rhombohedral PbI2 (space group R-3m); r2SCAN+rVV10; layer ionisation energy 6.62 eV; layer electron affinity 3.67 eV; layer thickness between outermost nuclei 3.77 Å; layer strain when freed 0.0 %; layer spacing in the crystal 7.09 Å; shortest contact between layers 4.25 Å